## Cd4MgSe2Te3 (space group Cm, monoclinic)
MACE-MPA-0+D3(BJ) (machine-learned potential) results
shear modulus (Hill average): 12.40 GPa
Young's modulus (Hill average): 33.87 GPa
Poisson's ratio (Hill average): 0.365
longitudinal speed of sound in a polycrystal: 3.331 km/s
transverse speed of sound in a polycrystal: 1.535 km/s
elastic Debye temperature: 162.2 K

## Ti2Pd5Au intermetallic (space group Pbam, orthorhombic)
r2SCAN results
nearest neighbours (Ti–Pd): 2.71 Å
nearest neighbours (Pd–Pd): 2.76 Å
nearest neighbours (Pd–Au): 2.77 Å

## Sc3Ni8Sb (scandium nickel antimonide) (space group R3m, rhombohedral)
r2SCAN results
theoretical band gap with spin-orbit coupling: 0.00 eV

## B1 CrN
r2SCAN+rVV10 results
remark: in its own antiferromagnetic order
magnetic moment: 0.00 μB/atom

## Ca6HfO8 (calcium hafnium oxide) (space group Fm-3m, cubic), substitutional lithium impurity at the calcium site (Li_Ca), under the most favorable growth conditions for the defect
r2SCAN with HSE06 band edges results
remark: further charges may be stable
formation energy with Fermi level in mid gap: -0.02 eV

## Zr5Ti (space group P-62m)
r2SCAN results
field gradient Vzz (Ti): 0.27 ×10²¹ V/m²
field gradient's asymmetry (Ti): 0.00
quadrupole coupling size (Ti): 1.63 MHz
highest NQR line (Ti): 0.350 MHz

## Pd6BeSb2 (palladium beryllium antimonide) (space group P-62m, hexagonal)
r2SCAN results
field gradient Vzz (Be): -0.10 ×10²¹ V/m²
field gradient's asymmetry (Be): 0.00
quadrupole coupling size (Be): 0.132 MHz
highest NQR line (Be): 0.066 MHz
field gradient Vzz (Sb): 11.0 ×10²¹ V/m²
field gradient's asymmetry (Sb): 0.00

## Hf3Ru4Ga intermetallic (space group Pmmm, orthorhombic)
r2SCAN results
states at Fermi level with spin-orbit coupling: 0.30 per eV per atom

## Ra2YV3O8 (space group Cmmm)
r2SCAN+U results
electron effective mass: 0.97 m_e

## ZrO2 (zirconium oxide) (space group C2/m, monoclinic), (010) surface plane, 11.8 Å thick
vdW-DF3-opt1 results
surface ionization energy: 6.69 eV

## TbCl2F (space group C2/c)
r2SCAN results
mean on site force constant (Tb): 182 N/m
mean on site force constant (Cl): 75 N/m
mean on site force constant (F): 102 N/m

## Zr2VFe3 intermetallic (space group R-3m, rhombohedral), (10-11) surface plane, top layer half a layer of Fe, then Zr
r2SCAN results
moment within spheres of topmost atoms (Fe): 2.59 μB
moment within spheres of topmost atoms (Zr): 0.60 μB

## half-Heusler SnPdHf (space group F-43m, cubic), hafnium vacancy migration, path: the easiest
r2SCAN on a learned potential's paths results
migration barrier by its own sites alone: 2.61 eV

## Cs2PaUO6 (space group Fm-3m)
r2SCAN results
energy above hull: 3 meV/atom
cohesive energy: 6.23 eV/atom
density: 8.06 g/cm³
formation energy with spin-orbit coupling: -3.224 eV/atom

## P63/mmc scandium oxysulfide (0001) with an Im-3m niobium(111) overlayer
r2SCAN+rVV10 with HSE06 band edges results
remark: this method failed a lab check: a barrier's change between two metals on one substrate
electron barrier: 0.680 eV
hole barrier: 2.56 eV

## Ti3Si4 (titanium silicide) (space group Cmcm, orthorhombic)
r2SCAN results
mean ε2 of the transitions between bands from 800 to 2500 nm: 39.0
mean absorption of a small sphere in water from 700 to 1350 nm: 4.8 μm² per μm³
mean absorption of a small sphere in water from 400 to 700 nm: 12.4 μm² per μm³

## TiCo2Ge (titanium cobalt germanide) (space group Fm-3m, cubic), +2% biaxial strain in (110), no Poisson relaxation
PBEsol results
density of states within about 0.2 eV of the Fermi level: 0.367 states/eV per atom
mean Fermi velocity: 2.748 10⁵ m/s
spin polarisation near the Fermi level: 42.65 %
largest spin moment on one atom: 1.035 μB
energy relative to the unstrained cell: 13.63 meV/atom
mean in-plane stress, positive in tension: 8.725 GPa

## Hf3NbRu4 (space group Pmmm)
r2SCAN results
shear modulus: 95.3 GPa
Young's modulus: 250 GPa
Poisson ratio: 0.31
density: 12.9 g/cm³
hydrostatic bulk modulus: 218 GPa
universal anisotropy index: 0.12

## CsRbTcO4 (space group P21/m)
r2SCAN results
energy above hull: 25 meV/atom
cohesive energy: 4.55 eV/atom
density: 4.25 g/cm³

## MgPt4ZnSb (space group P4/mmm)
PET-OMat-S (machine-learned potential) results
remark: without LO-TO splitting
highest zone-center phonon: 300 cm-1

## BaCd2AgZn (space group I4mm)
HSE06 results
bulk modulus: 38 GPa

## I4/mcm copper dialuminide (101) on a P-3m1 SrZn2P2(10-11) substrate
r2SCAN+rVV10 results
shortest distance across: 2.38 Å
interface dipole: 1.48 eV

## Sb3Te2S (space group P-3m1)
r2SCAN+rVV10 results
remark: metallic, and in good metals electrons carry most of the heat
bulk over shear modulus: 1.59
longitudinal sound speed: 3.10 km/s
transverse sound speed: 1.81 km/s
mean sound speed: 2.01 km/s
Debye temperature: 192 K
minimum lattice thermal conductivity: 0.39 W/(m K)

## Cmc21 potassium triselenide (110) with a Fm-3m silver(111) overlayer
r2SCAN+rVV10 with HSE06 band edges results
remark: this method failed a lab check: a barrier's change between two metals on one substrate
electron barrier: 0.36 eV
hole barrier: 1.13 eV